Simulation summary

[r2SCAN] Pd3TiHf2 in Cmmm: mean Bader basin volume V_Bader of Hf = 13.7 Å³, mean Bader basin volume V_Bader of Ti = 12.6 Å³, mean Bader basin volume V_Bader of Pd = 21.8 Å³
[r2SCAN+rVV10] Tl2CO3 in C2/m: mean Bader basin volume V_Bader of Tl = 28.2 Å³, mean Bader basin volume V_Bader of C = 3.4 Å³, mean Bader basin volume V_Bader of O = 14.2 Å³
[r2SCAN+rVV10] CeCl3F in C2/m: mean Bader basin volume V_Bader of Ce = 16.5 Å³, mean Bader basin volume V_Bader of Cl = 27.6 Å³, mean Bader basin volume V_Bader of F = 15.5 Å³
[r2SCAN+rVV10] KTl2I3 in Immm: mean Bader basin volume V_Bader of K = 22.7 Å³, mean Bader basin volume V_Bader of Tl = 34.0 Å³, mean Bader basin volume V_Bader of I = 54.5 Å³
[r2SCAN] AlFeKH6 in P312: mean Bader basin volume V_Bader of K = 21.8 Å³, mean Bader basin volume V_Bader of Fe = 11.7 Å³, mean Bader basin volume V_Bader of Al = 4.6 Å³, mean Bader basin volume V_Bader of H = 9.1 Å³
[r2SCAN+rVV10] TcHg2Br8 in C2/m: mean Bader basin volume V_Bader of Hg = 21.4 Å³, mean Bader basin volume V_Bader of Tc = 13.8 Å³, mean Bader basin volume V_Bader of Br = 34.4 Å³
[r2SCAN+U] ZnNiVO9P2 in Pnma: mean Bader basin volume V_Bader of Zn = 10.7 Å³, mean Bader basin volume V_Bader of Ni = 8.7 Å³, mean Bader basin volume V_Bader of V = 6.9 Å³, mean Bader basin volume V_Bader of P = 2.8 Å³, mean Bader basin volume V_Bader of O = 14.1 Å³
[r2SCAN] Ga5ZnNi6 in Cmmm: mean Bader basin volume V_Bader of Ni = 12.0 Å³, mean Bader basin volume V_Bader of Zn = 11.1 Å³, mean Bader basin volume V_Bader of Ga = 11.8 Å³